* calcium stannate (space group No. 63): rigid-ion Morse (force field) unit-cell volume 243.2 Å³, number of formula units Z 4, volume per atom 12.16 Å³
* WMoS6 (space group No. 123): PET-MAD-S 1.6 (machine-learned potential) unit-cell volume 202.8 Å³, number of formula units Z 1
* MnSn2Te2I2 (space group No. 166): r2SCAN+rVV10 unit-cell volume (hexagonal axes) 694.7 Å³, number of formula units Z 3
* PbSiAsSb (space group No. 160): rev-vdW-DF2 unit-cell volume (hexagonal axes, Z = 3) 402.0 Å³
* SrRhSn (space group No. 129): r²SCAN unit-cell volume 155.2 Å³, number of atoms in the cell 6
* antifluorite sodium sulfide: TPSS unit-cell volume (12 atoms) 284.6 Å³, volume per atom 23.72 Å³
* SnGe2Si3N8 (space group No. 6): GGA-PBE unit-cell volume 170.2 Å³, number of atoms in the cell 14
* V10Ge3Si3 (space group No. 42): r²SCAN unit-cell volume 849.3 Å³, number of formula units Z 4, volume per atom 13.27 Å³
* AlB2-type vanadium diboride: AM05 unit-cell volume (Z = 1) 22.89 Å³
* Bi3(TeO6)(BO3) (space group P63): GGA-PBEsol unit-cell volume 389.5 Å³, number of atoms in the cell 28, volume per atom 13.91 Å³
* Ba4BiSb3O10 (space group P1): r²SCAN unit-cell volume 331.3 Å³, number of formula units Z 1
* AuAlO2 (space group No. 33): MACE-MPA-0 (machine-learned potential) unit-cell volume 230.2 Å³, number of formula units Z 4, volume per atom 14.39 Å³
* NaCl-type strontium telluride: PBE+D3 unit-cell volume 295.8 Å³, number of formula units Z 4
* LaNiSi2 (space group R3m): WC unit-cell volume (hexagonal axes) 220.7 Å³, number of formula units Z 3
* Al2Ga2PAs2Sb (space group P1): HSE06 unit-cell volume 189.0 Å³, number of formula units Z 1, volume per atom 23.63 Å³
* Th3P4-type Np3As4: GGA-PBE unit-cell volume (Z = 4) 616.0 Å³
* YLi4Ag (space group No. 216): WC unit-cell volume 433.6 Å³, number of formula units Z 4, volume per atom 18.07 Å³
* Rh2ZnSi2 (space group No. 127): HSE06 unit-cell volume 134.5 Å³, number of atoms in the cell 10, volume per atom 13.45 Å³
* bismuth oxyselenide (space group No. 139): GGA-PBEsol unit-cell volume (Z = 2) 182.3 Å³
* Na2CdF4 (space group No. 227): r2SCAN+rVV10 unit-cell volume (56 atoms) 799.7 Å³
* RaCu2O2 (space group No. 141): r²SCAN unit-cell volume (20 atoms) 349.4 Å³, volume per atom 17.47 Å³
* Bi3SbTe4I4 (space group No. 156): rVV10 unit-cell volume 463.6 Å³, number of formula units Z 1, volume per atom 38.63 Å³
* Sc2Rh4ZnAl (space group No. 166): r2SCAN+rVV10 unit-cell volume (hexagonal axes, Z = 3) 351.2 Å³, volume per atom 14.63 Å³
* Mo6NiGa (space group No. 200): SevenNet-0 (machine-learned potential) unit-cell volume 121.6 Å³, number of atoms in the cell 8, volume per atom 15.20 Å³